Calculated properties

Compound & Method & Remark & States at Fermi level [per eV per atom] & Bare Sommerfeld coefficient [×10⁻⁴ k_B/K per atom] \\
\hline
amorphous Mo$_{25}$Zr$_{75}$ & DFT-r2SCAN & a learned potential made the glass & 1.1 & 3.0 \\
amorphous Ti70Zr22Cu8 & DFT-r2SCAN & a learned potential made the glass & 1.2 & 3.2 \\